Ba₂O₆PmU (Fm-3m, #225) was studied in r2SCAN+U (remark: 4f levels left out), where its energy above hull equals 0.0 meV/atom, its density equals 7.12 g/cm³ and its net moment without 4f moments equals 0.00 μB per formula unit.